Computed values

- tetragonal CdIn₂GeAs₄ [I4̄2m, #121], Y dopant on a Cd site: r2SCAN+rVV10 with HSE06 band edges transition level above valence band (+1/0) 0.46 eV, transition level below conduction band (+1/0) 0.00 eV
- tetragonal CrIr₄CuGa₂ [P4/mmm, #123]: r²SCAN states at the Fermi level 0.30 per eV per atom
- tetragonal GdBi₂O₄Cl [P4/mmm, #123]: r²SCAN highest phonon frequency 580 cm-1, mean phonon frequency 254 cm-1, Debye temperature of the mean phonon frequency 487 K, widest phonon gap 0 cm-1, zero point energy 47.2 meV/atom, isochoric specific heat at 298 K 0.253 J/(g K)
- FrAu2CuSe2 [C2/m], -1% uniaxial strain along [010]: PBEsol lowest optical phonon at the zone centre (negative if imaginary) 34.75 cm⁻¹, mean electronic relative permittivity 6.481, long-wavelength refractive index (mean over directions) 2.546
- AuBi, (110) film, about 10 Å thick, with Cu for the outermost Au: HISS+SOC theoretical band gap 0.00 eV
- hcp Ru [P63/mmc]: LDA density of states within about 0.2 eV of the Fermi level 0.776 states/eV per atom, mean Fermi velocity 6.717 10⁵ m/s, shear modulus (Hill average) 228.8 GPa, Young's modulus (Hill average) 569.0 GPa, elastic constant C11 663.2 GPa, elastic constant C12 211.9 GPa; vs experiment: shear modulus = 173 GPa (hcp, 298 K, annealed), Young's modulus = 414 GPa (hcp, 293 K, static), C11 = 563 GPa (hexagonal, single crystal, 298 K), C12 = 187.4 GPa (hexagonal, single crystal, 293 K, ultrasonic)
- tetragonal Ba₂Pd₅P [I4mm, #107]: r²SCAN mean Bader basin volume (Ba) 25.8 Å³, mean Bader basin volume (Pd) 22.3 Å³, mean Bader basin volume (P) 16.6 Å³
- monoclinic PtAu₃Pd₃Al [C2/c, #15]: r²SCAN density of states within about 0.4 eV of the Fermi level 0.399 states/eV per atom, shear modulus (Hill average) 43.64 GPa, Young's modulus (Hill average) 121.2 GPa, Poisson's ratio (Hill average) 0.388, longitudinal speed of sound in a polycrystal 3.991 km/s, transverse speed of sound in a polycrystal 1.706 km/s
- tetragonal MgZnS₂(110) surface [I4̄2d, #122], 9.8 Å film: HSE06 surface energy 0.54 J/m²
- RbV5S8 [Cm]: r²SCAN other spins edge below the valence band top 0.13 eV, other spins edge above the conduction band bottom 0.23 eV
- orthorhombic SrIrSiGe₂ [Fmm2, #42]: PET-MAD-S 1.6 (machine-learned potential) energy of mixing from SrIrGe3 and SrIrSi3 in the I4mm structure 17.53 meV/atom
- L12 uranium trialuminide, +0.75% uniaxial strain along [001]: PBEsol+SOC (remark: not the ground state) density of states within about 0.2 eV of the Fermi level 1.612 states/eV per atom, largest spin moment on one atom 1.475 μB, largest orbital moment on one atom, in size 1.563 μB
- cubic RhAsSe [P2₁3, #198]: r²SCAN isochoric specific heat at 298 K 0.268 J/(g K)
- orthorhombic FeRh₁₄Cu [Amm2, #38]: r²SCAN nearest neighbours (Fe–Rh) 2.64 Å, nearest neighbours (Rh–Rh) 2.65 Å, nearest neighbours (Rh–Cu) 2.66 Å
- amorphous Se₇₃Si₉Te₁₈: r2SCAN+rVV10 (remark: a learned potential made the glass) density 4.379 g/cm³, Young's modulus 14.177 GPa, mean coordination 2.240, mean bond length 2.425 Å, formation energy -0.034 eV/atom
- rhombohedral Sc₂Fe₃Al [R3̄m, #166]: r2SCAN with spin–orbit coupling orbital moments (spins along c, Sc) -0.003 μB, orbital moments (spins along a, Sc) -0.001 μB